compound, space group, method, heat of formation [eV per atom]
MgHgGe2As3P, P1, r2SCAN meta-GGA, -0.19
MoSrS4, #88, r2SCAN meta-GGA, -1.15
Zn4Pb2SSe5, #156, SOGGA11, -0.46
Cu4Mg3Ge2, #189, r2SCAN meta-GGA, -0.11
Bi2Pd8P, #71, r2SCAN meta-GGA, -0.31
AlRuCrV, #216, r2SCAN meta-GGA, -0.44
Rh2Si, #62, HSEsol, -0.96
ZnRhSc2, #225, r2SCAN+rVV10, -0.71